Computed values

| Compound | Space group | Method | Isochoric molar heat capacity at 50 K [J/(mol K)] | Isochoric molar heat capacity at 100 K [J/(mol K)] | Isochoric molar heat capacity at 200 K [J/(mol K)] | Isochoric molar heat capacity at 298 K [J/(mol K)] | Isochoric molar heat capacity at 600 K [J/(mol K)] | Isochoric molar heat capacity at 1000 K [J/(mol K)] |
|---|---|---|---|---|---|---|---|---|
| rhombohedral Ba2AgO2F | R-3m, rhombohedral | DFT-r2SCAN | 55.2 | 91.2 | 123.0 | 135.0 | 145.8 | 148.2 |